Computed values

Formula, Space group, Method, Onset of direct absorption at 10 per μm [eV], Direct absorption at 589 nm [per μm], Efficiency of an ideal solar cell 0.5 μm thick by direct absorption [%]
FeTlCs2F6, Fm-3m, r2SCAN+U shifted to the HSE06 gap, 4.94, 0.00, 0.0
Zn3Cu3Te2O12, I213, r2SCAN shifted to the HSE06 gap, 3.64, 0.00, 3.1
MoKCs2Cl6, Fm-3m, r2SCAN+U+rVV10 shifted to the HSE06 gap, 5.29, 0.00, 0.0
CeNaFr2Br6, Fm-3m, r2SCAN+U shifted to the HSE06 gap, 7.22, 0.00, 0.0